| Compound | Space group | Functional | Result |
|---|---|---|---|
| BiThNSe2 | P4/nmm | r2SCAN+rVV10 | principal EFG component V_zz at the Bi site -44.2 ×10²¹ V/m²; asymmetry parameter of the electric field gradient at Bi 0.00; magnitude of the Bi quadrupole coupling constant 451 MHz; highest NQR transition frequency for Bi 75.1 MHz; principal EFG component V_zz at the Th site 37.0 ×10²¹ V/m²; asymmetry parameter of the electric field gradient at Th 0.00 |
| Sr₂YMn₂AlO₇ | Ima2 | r2SCAN+U | principal EFG component V_zz at the Sr site -5.30 ×10²¹ V/m²; asymmetry parameter of the electric field gradient at Sr 0.99; magnitude of the Sr quadrupole coupling constant 39.1 MHz; highest NQR transition frequency for Sr 5.97 MHz; principal EFG component V_zz at the Y site -7.92 ×10²¹ V/m²; asymmetry parameter of the electric field gradient at Y 0.20 |
| CaAl₄Se₇ | Pmn2₁ | r2SCAN+rVV10 | principal EFG component V_zz at the Ca site -1.76 ×10²¹ V/m²; asymmetry parameter of the electric field gradient at Ca 0.64; magnitude of the Ca quadrupole coupling constant 1.74 MHz; highest NQR transition frequency for Ca 0.357 MHz |
| CoNiSb₆ | C2/m | r2SCAN | principal EFG component V_zz at the Co site -2.03 ×10²¹ V/m²; asymmetry parameter of the electric field gradient at Co 0.45; magnitude of the Co quadrupole coupling constant 20.6 MHz; highest NQR transition frequency for Co 4.33 MHz; principal EFG component V_zz at the Ni site -1.75 ×10²¹ V/m²; asymmetry parameter of the electric field gradient at Ni 0.31 |
| Ba₈As₅Cl | I-4 | r2SCAN+rVV10 | principal EFG component V_zz at the Cl site 0.51 ×10²¹ V/m²; asymmetry parameter of the electric field gradient at Cl 0.00; magnitude of the Cl quadrupole coupling constant 1.00 MHz; highest NQR transition frequency for Cl 0.500 MHz |
| CsHgI2F | P21/m | r2SCAN+rVV10 | principal EFG component V_zz at the Cs site 7.25 ×10²¹ V/m²; asymmetry parameter of the electric field gradient at Cs 0.58; magnitude of the Cs quadrupole coupling constant 0.602 MHz; highest NQR transition frequency for Cs 0.124 MHz; principal EFG component V_zz at the F site 12.1 ×10²¹ V/m²; asymmetry parameter of the electric field gradient at F 0.01 |
| Ba₃Ge₂P₄ | C2/c | r2SCAN+rVV10 | principal EFG component V_zz at the Ge site -8.51 ×10²¹ V/m²; asymmetry parameter of the electric field gradient at Ge 0.99; magnitude of the Ge quadrupole coupling constant 40.3 MHz; highest NQR transition frequency for Ge 6.15 MHz |
| Tl2ZnBr4 | P21/m | r2SCAN+rVV10 | principal EFG component V_zz at the Zn site -0.73 ×10²¹ V/m²; asymmetry parameter of the electric field gradient at Zn 0.35; magnitude of the Zn quadrupole coupling constant 2.15 MHz; highest NQR transition frequency for Zn 0.631 MHz |
| NaTl₂SnBr₅ | Cmc2₁ | r2SCAN+rVV10 | principal EFG component V_zz at the Na site 0.27 ×10²¹ V/m²; asymmetry parameter of the electric field gradient at Na 0.69; magnitude of the Na quadrupole coupling constant 0.667 MHz; highest NQR transition frequency for Na 0.360 MHz; principal EFG component V_zz at the Sn site 5.29 ×10²¹ V/m²; asymmetry parameter of the electric field gradient at Sn 0.98 |
| In₃Te | Imma | r2SCAN+rVV10 | principal EFG component V_zz at the Te site -5.00 ×10²¹ V/m²; asymmetry parameter of the electric field gradient at Te 0.50 |
| RhGe | Pnma | r2SCAN | principal EFG component V_zz at the Rh site 6.09 ×10²¹ V/m²; asymmetry parameter of the electric field gradient at Rh 0.12; principal EFG component V_zz at the Ge site -8.12 ×10²¹ V/m²; asymmetry parameter of the electric field gradient at Ge 0.18; magnitude of the Ge quadrupole coupling constant 38.5 MHz; highest NQR transition frequency for Ge 6.40 MHz |
| Hg(NH₂)Cl | Pmma | r2SCAN+rVV10 | principal EFG component V_zz at the N site 0.62 ×10²¹ V/m²; magnitude of the N quadrupole coupling constant 0.306 MHz; highest NQR transition frequency for N 0.291 MHz; principal EFG component V_zz at the H site 3.10 ×10²¹ V/m²; asymmetry parameter of the electric field gradient at H 0.04 |